DFT results

1. Ca<sub>3</sub>Pt<sub>9</sub>GeB<sub>2</sub> in #164: r²SCAN perceptual lightness L* 82, CIELAB a* -5, CIELAB yellow-blue coordinate b* 6, C*<sub>ab</sub> 8
2. SrMgBi2 in I4/mmm: r2SCAN+rVV10 perceptual lightness L* 63, CIELAB a* -2, CIELAB yellow-blue coordinate b* -14, C*<sub>ab</sub> 15
3. Ca<sub>3</sub>Pt<sub>7</sub>Si<sub>4</sub> in #12: r²SCAN perceptual lightness L* 75, CIELAB a* 3, CIELAB yellow-blue coordinate b* 0.00, C*<sub>ab</sub> 3
4. Ge5Te6 in C2/m: r2SCAN+rVV10 perceptual lightness L* 85, CIELAB a* 0.00, CIELAB yellow-blue coordinate b* -1, C*<sub>ab</sub> 1
5. Ca<sub>7</sub>Mg<sub>3</sub> in #12: r²SCAN perceptual lightness L* 88, CIELAB a* -2, CIELAB yellow-blue coordinate b* 10, C*<sub>ab</sub> 10
6. Y<sub>6</sub>AsTe<sub>2</sub>Se<sub>3</sub> in #12: r2SCAN+rVV10 perceptual lightness L* 55, CIELAB a* 17, CIELAB yellow-blue coordinate b* 12, C*<sub>ab</sub> 21
7. Mg3Ni in P42/mnm: r²SCAN perceptual lightness L* 81, CIELAB a* 1, CIELAB yellow-blue coordinate b* -6, C*<sub>ab</sub> 6
8. La<sub>5</sub>RhSn<sub>2</sub> in #55: r²SCAN perceptual lightness L* 74, CIELAB a* 1, CIELAB yellow-blue coordinate b* 3, C*<sub>ab</sub> 4
9. Sc<sub>12</sub>Cu<sub>6</sub>In in #204: r²SCAN perceptual lightness L* 81, CIELAB a* -3, CIELAB yellow-blue coordinate b* 8, C*<sub>ab</sub> 9
10. Sc<sub>2</sub>NiGa in #225: r²SCAN perceptual lightness L* 70, CIELAB a* -1, CIELAB yellow-blue coordinate b* -7, C*<sub>ab</sub> 7
11. Ag4AuGa3 in I4/mmm: r²SCAN perceptual lightness L* 91, CIELAB a* 2, CIELAB yellow-blue coordinate b* 2, C*<sub>ab</sub> 2
12. Y<sub>5</sub>GeBi<sub>4</sub> in #87: r2SCAN+rVV10 perceptual lightness L* 65, CIELAB a* 2, CIELAB yellow-blue coordinate b* -3, C*<sub>ab</sub> 4
13. HfV<sub>2</sub> in #139: r²SCAN perceptual lightness L* 76, CIELAB a* 0.00, CIELAB yellow-blue coordinate b* 1, C*<sub>ab</sub> 1
14. MgNi2Ga2 in P4/mbm: r²SCAN perceptual lightness L* 79, CIELAB a* 3, CIELAB yellow-blue coordinate b* 10, C*<sub>ab</sub> 11
15. VNi<sub>6</sub>Pd in #123: r²SCAN perceptual lightness L* 88, CIELAB a* -1, CIELAB yellow-blue coordinate b* 1, C*<sub>ab</sub> 2
16. MnNiAl<sub>2</sub> in #123: r²SCAN perceptual lightness L* 72, CIELAB a* -2, CIELAB yellow-blue coordinate b* -5, C*<sub>ab</sub> 5
17. CaRh<sub>2</sub>IrC in #123: r²SCAN perceptual lightness L* 80, CIELAB a* 2, CIELAB yellow-blue coordinate b* 4, C*<sub>ab</sub> 4
18. SrAlP in #62: r²SCAN perceptual lightness L* 67, CIELAB a* 1, CIELAB yellow-blue coordinate b* -1, C*<sub>ab</sub> 2
19. Ti<sub>4</sub>Co<sub>2</sub>Pt<sub>3</sub> in #164: r²SCAN perceptual lightness L* 77, CIELAB a* 1, CIELAB yellow-blue coordinate b* -2, C*<sub>ab</sub> 2
20. MgAgInGa in #160: r²SCAN perceptual lightness L* 86, CIELAB a* -1, CIELAB yellow-blue coordinate b* -1, C*<sub>ab</sub> 1
21. La<sub>2</sub>Mg<sub>4</sub>RhCu in #38: r²SCAN perceptual lightness L* 82, CIELAB a* 0.00, CIELAB yellow-blue coordinate b* 3, C*<sub>ab</sub> 3
22. B2 LaMg in #221: r²SCAN perceptual lightness L* 81, CIELAB a* 6, CIELAB yellow-blue coordinate b* 0.00, C*<sub>ab</sub> 6
23. Ca2NiGa3 in P63/mmc: r²SCAN perceptual lightness L* 78, CIELAB a* 4, CIELAB yellow-blue coordinate b* 0.00, C*<sub>ab</sub> 4
24. ordered LaSb<sub>0.5</sub>As<sub>0.25</sub>P<sub>0.25</sub> in #10: r2SCAN+rVV10 perceptual lightness L* 64, CIELAB a* 2, CIELAB yellow-blue coordinate b* -7, C*<sub>ab</sub> 7